{"formula": "Ni₅Ge", "sg": "Cmme, orthorhombic", "xc": "r²SCAN", "unit cell volume [Å³]": 261.1, "number of formula units Z": 4, "volume per atom [Å³]": 10.88}
{"formula": "Mo3TaS8", "sg": "P-6m2", "xc": "rev-vdW-DF2", "unit cell volume (Z = 1) [Å³]": 218.0}
{"formula": "Ta₃Nb₅Pb", "sg": "Imm2, orthorhombic", "xc": "SevenNet-0 (machine-learned potential)", "unit cell volume (18 atoms) [Å³]": 338.3, "volume per atom [Å³]": 18.79}
{"formula": "InNbS₄", "sg": "R3̄m, rhombohedral", "xc": "PET-MAD-S 1.6 (machine-learned potential)", "unit cell volume (hexagonal axes) [Å³]": 367.2, "number of formula units Z": 3}
{"formula": "GeSb₂Se₂Te₂", "sg": "R3̄m, rhombohedral", "xc": "PET-OMAD-S (machine-learned potential)", "unit cell volume (hexagonal axes) [Å³]": 552.5, "number of formula units Z": 3, "volume per atom [Å³]": 26.31}
{"formula": "Mo₄TeS₇", "sg": "R3m, rhombohedral", "xc": "rev-vdW-DF2", "unit cell volume (hexagonal axes) [Å³]": 683.5, "number of atoms in the cell": 36}
{"formula": "chalcopyrite CdSiP₂", "xc": "r²SCAN", "unit cell volume (16 atoms) [Å³]": 339.7}
{"formula": "C15 MgCu₂", "xc": "optB86b-vdW", "unit cell volume (24 atoms) [Å³]": 342.7}
{"formula": "GeSiO4", "sg": "Cmmm", "xc": "r²SCAN", "unit cell volume (12 atoms) [Å³]": 102.6}
{"formula": "Hf₂SiAs₃", "sg": "P4̄m2, tetragonal", "xc": "SevenNet-0 (machine-learned potential)", "unit cell volume [Å³]": 110.5, "number of formula units Z": 1}
{"formula": "rutile-type TaO₂", "xc": "r²SCAN", "unit cell volume (6 atoms) [Å³]": 70.26}
{"formula": "In3Al2P3Sb2", "sg": "Imm2", "xc": "mBEEF", "unit cell volume [Å³]": 536.9, "number of formula units Z": 2}
{"formula": "Ta₄Ni₂Pt₃", "sg": "Immm, orthorhombic", "xc": "r²SCAN", "unit cell volume [Å³]": 272.5, "number of atoms in the cell": 18}
{"formula": "NbAs", "sg": "I4₁md, tetragonal", "xc": "MACE-MPA-0+D3(BJ) (machine-learned potential)", "unit cell volume [Å³]": 135.4, "number of formula units Z": 4}
{"formula": "PtZn₂Cu", "sg": "Cmmm, orthorhombic", "xc": "LDA", "unit cell volume [Å³]": 104.0, "number of formula units Z": 2}
{"formula": "CsCl-type CsBr", "xc": "AM05", "unit cell volume [Å³]": 80.06, "number of formula units Z": 1}